tetragonal Ti5Co (space group P4/mmm) was studied in HSE06, where its formation energy equals -0.11 eV per atom. orthorhombic Rh8SnSb2 (space group Immm) was studied in r2SCAN, where its formation energy equals -0.26 eV per atom.